CH5NO2 [Pc] | HSE06+D3 | longest distance from C to its first shell of neighbours: 1.104 Å